Simulation summary

inverse spinel nickel manganite (NiMn2O4) (space group Imma, #74) by r2SCAN+U → vib. entropy (50 K) 4.2 J/(mol K), vib. entropy (100 K) 22.4 J/(mol K), vib. entropy (200 K) 72.1 J/(mol K), vib. entropy (298 K) 119.0 J/(mol K), vib. entropy (600 K) 224.0 J/(mol K), vib. entropy (1000 K) 308.7 J/(mol K)
double perovskite MnNiO6Sm2 by r2SCAN+U → vib. entropy (50 K) 12 J/(mol K), vib. entropy (100 K) 45 J/(mol K), vib. entropy (200 K) 124 J/(mol K), vib. entropy (298 K) 194 J/(mol K), vib. entropy (600 K) 345 J/(mol K), vib. entropy (1000 K) 468 J/(mol K)
KSH (space group P21/m) by r²SCAN → vib. entropy (50 K) 12.9 J/(mol K), vib. entropy (100 K) 36.3 J/(mol K), vib. entropy (200 K) 71.1 J/(mol K), vib. entropy (298 K) 94.8 J/(mol K), vib. entropy (600 K) 139.5 J/(mol K), vib. entropy (1000 K) 173.7 J/(mol K)
hexagonal Ba3NdO9Ru2 (space group P6_3/m, #176) by r²SCAN → vib. entropy (50 K) 44 J/(mol K), vib. entropy (100 K) 128 J/(mol K), vib. entropy (200 K) 276 J/(mol K), vib. entropy (298 K) 390 J/(mol K), vib. entropy (600 K) 626 J/(mol K), vib. entropy (1000 K) 810 J/(mol K)
K2Ca(CO3)2 (space group R-3m) by r²SCAN → vib. entropy (50 K) 20 J/(mol K), vib. entropy (100 K) 73 J/(mol K), vib. entropy (200 K) 166 J/(mol K), vib. entropy (298 K) 235 J/(mol K), vib. entropy (600 K) 383 J/(mol K), vib. entropy (1000 K) 508 J/(mol K)
tetragonal AsNbO5 (space group P4/n, #85) by r²SCAN → vib. entropy (50 K) 7.0 J/(mol K), vib. entropy (100 K) 28.7 J/(mol K), vib. entropy (200 K) 80.5 J/(mol K), vib. entropy (298 K) 125.3 J/(mol K), vib. entropy (600 K) 224.7 J/(mol K), vib. entropy (1000 K) 308.0 J/(mol K)
Rb3PtH5 (space group P4/mbm) by r²SCAN → vib. entropy (50 K) 63.0 J/(mol K), vib. entropy (100 K) 124.2 J/(mol K), vib. entropy (200 K) 200.7 J/(mol K), vib. entropy (298 K) 254.7 J/(mol K), vib. entropy (600 K) 369.9 J/(mol K), vib. entropy (1000 K) 468.0 J/(mol K)
orthorhombic Hf2N4Zr (space group Cmcm, #63) by r²SCAN → vib. entropy (50 K) 9.8 J/(mol K), vib. entropy (100 K) 36.4 J/(mol K), vib. entropy (200 K) 91.0 J/(mol K), vib. entropy (298 K) 138.6 J/(mol K), vib. entropy (600 K) 242.9 J/(mol K), vib. entropy (1000 K) 327.6 J/(mol K)